DFT results

Q: What does PET-MAD-S 1.6 (machine-learned potential) give for TiSiC2 (R3m, no. 160)?
A: The unit cell volume (hexagonal axes, 12 atoms) is 140.1 Å³.

Task: estimate the DFT (r2SCAN) result for ZnAu5La (I-4m2, no. 119).
Answer: volume of the conventional unit cell (Z = 2) 273.9 Å³ and volume per atom 19.57 Å³

Q: What does PET-OMAD-S (machine-learned potential) give for Zr3Mg5 (I4/mmm, no. 139)?
A: The unit-cell volume is 343.5 Å³ and the number of formula units Z is 2.

Q: What does DFT-PBEsol give for Bi2Cd4O (I4/mmm, no. 139)?
A: The volume of the conventional unit cell is 323.6 Å³, the number of atoms in the cell is 14 and the volume per atom is 23.12 Å³.

Q: What does DFT (r2SCAN) give for Co7La4Ge6 (Im-3m, no. 229)?
A: The volume of the unit cell (34 atoms) is 613.0 Å³ and the volume per atom is 18.03 Å³.

Task: estimate the DFT (r2SCAN) result for NbMn4Pb (F-43m).
Answer: unit cell volume 416.3 Å³ and number of formula units Z 4

Task: estimate the DFT (r2SCAN) result for CoNb3 (Pm-3n, no. 223).
Answer: volume of the unit cell 129.2 Å³ and number of formula units Z 2

Task: estimate the vdW-DF-cx result for 2H-tungsten(IV) sulfide (P6_3/mmc, no. 194).
Answer: unit-cell volume (6 atoms) 105.7 Å³

Task: estimate the DFT (r2SCAN) result for Au4Al3 (Fmmm).
Answer: cell volume V (Z = 4) 460.6 Å³

Task: estimate the DFT (r2SCAN) result for HgCeNa2F8 (P4/nmm, no. 129).
Answer: unit cell volume (24 atoms) 329.0 Å³

Q: What does PET-MAD-S 1.6 (machine-learned potential) give for CrRe2 (P-3m1, no. 164)?
A: The unit-cell volume is 41.55 Å³ and the number of formula units Z is 1.

Task: estimate the DFT-PBEsol result for AuCu3-type Sn3Y (Pm-3m, no. 221).
Answer: unit cell volume 100.2 Å³ and number of atoms in the cell 4

Task: estimate the PET-MAD-S 1.6 (machine-learned potential) result for Ba3WO6 (tribarium tungstate) (Fm-3m, no. 225).
Answer: cell volume V (40 atoms) 693.1 Å³

Task: estimate the DFT (LDA) result for HfZnN2 (P3m1, no. 156).
Answer: conventional cell volume 46.02 Å³, number of atoms in the cell 4 and volume per atom 11.51 Å³

Q: What does r2SCAN+D3(BJ)-ATM give for Zn3Pd2Sr2 (C2/m, no. 12)?
A: The unit-cell volume is 300.4 Å³ and the number of atoms in the cell is 14.

Q: What does DFT (r2SCAN) give for SnZn4Te5 (Imm2, no. 44)?
A: The conventional cell volume (20 atoms) is 626.3 Å³.